Computed values

compound	space group	functional	net moment [μB/formula unit]
Ca3Ag8BeV16O48	P1	DFT (PBEsol)	0.00